DFT results

According to r2SCAN+U, stibivanite-2M (VSb2O5) has a vibrational Helmholtz energy A_vib at 50 K of 65 meV per atom, a vibrational Helmholtz energy A_vib at 100 K of 63 meV per atom, a vibrational Helmholtz energy A_vib at 200 K of 51 meV per atom, a vibrational Helmholtz energy A_vib at 298 K of 31 meV per atom, a vibrational Helmholtz energy A_vib at 600 K of -65 meV per atom and a vibrational Helmholtz energy A_vib at 1000 K of -247 meV per atom. At the r2SCAN meta-GGA level, Ni3RhAl4 in P4/mmm shows a vibrational Helmholtz energy A_vib at 50 K of 44 meV per atom, a vibrational Helmholtz energy A_vib at 100 K of 42 meV per atom, a vibrational Helmholtz energy A_vib at 200 K of 30 meV per atom, a vibrational Helmholtz energy A_vib at 298 K of 9 meV per atom, a vibrational Helmholtz energy A_vib at 600 K of -98 meV per atom and a vibrational Helmholtz energy A_vib at 1000 K of -298 meV per atom. At the r2SCAN meta-GGA level, eta-W3Ni3C shows a vibrational Helmholtz energy A_vib at 50 K of 44 meV per atom, a vibrational Helmholtz energy A_vib at 100 K of 42 meV per atom, a vibrational Helmholtz energy A_vib at 200 K of 27 meV per atom, a vibrational Helmholtz energy A_vib at 298 K of 2 meV per atom, a vibrational Helmholtz energy A_vib at 600 K of -113 meV per atom and a vibrational Helmholtz energy A_vib at 1000 K of -323 meV per atom. According to r2SCAN meta-GGA, chalcopyrite CuBSe2 in I-42d has a vibrational Helmholtz energy A_vib at 50 K of 48 meV per atom, a vibrational Helmholtz energy A_vib at 100 K of 45 meV per atom, a vibrational Helmholtz energy A_vib at 200 K of 31 meV per atom, a vibrational Helmholtz energy A_vib at 298 K of 7 meV per atom, a vibrational Helmholtz energy A_vib at 600 K of -105 meV per atom and a vibrational Helmholtz energy A_vib at 1000 K of -311 meV per atom. At the r2SCAN meta-GGA level, Ag2SiP2 in I-42d shows a vibrational Helmholtz energy A_vib at 50 K of 40 meV per atom, a vibrational Helmholtz energy A_vib at 100 K of 35 meV per atom, a vibrational Helmholtz energy A_vib at 200 K of 15 meV per atom, a vibrational Helmholtz energy A_vib at 298 K of -15 meV per atom, a vibrational Helmholtz energy A_vib at 600 K of -147 meV per atom and a vibrational Helmholtz energy A_vib at 1000 K of -379 meV per atom. According to r2SCAN+rVV10, orthorhombic inverse perovskite Sr3SiO has a vibrational Helmholtz energy A_vib at 50 K of 31 meV per atom, a vibrational Helmholtz energy A_vib at 100 K of 26 meV per atom, a vibrational Helmholtz energy A_vib at 200 K of 6 meV per atom, a vibrational Helmholtz energy A_vib at 298 K of -26 meV per atom, a vibrational Helmholtz energy A_vib at 600 K of -164 meV per atom and a vibrational Helmholtz energy A_vib at 1000 K of -407 meV per atom. At the r2SCAN meta-GGA level, LiNdTiO4 in P4/nmm shows a vibrational Helmholtz energy A_vib at 50 K of 67 meV per atom, a vibrational Helmholtz energy A_vib at 100 K of 66 meV per atom, a vibrational Helmholtz energy A_vib at 200 K of 57 meV per atom, a vibrational Helmholtz energy A_vib at 298 K of 42 meV per atom, a vibrational Helmholtz energy A_vib at 600 K of -42 meV per atom and a vibrational Helmholtz energy A_vib at 1000 K of -208 meV per atom. At the r2SCAN meta-GGA level, AgInSiS4 in I-4 shows a vibrational Helmholtz energy A_vib at 50 K of 42 meV per atom, a vibrational Helmholtz energy A_vib at 100 K of 37 meV per atom, a vibrational Helmholtz energy A_vib at 200 K of 18 meV per atom, a vibrational Helmholtz energy A_vib at 298 K of -10 meV per atom, a vibrational Helmholtz energy A_vib at 600 K of -137 meV per atom and a vibrational Helmholtz energy A_vib at 1000 K of -363 meV per atom.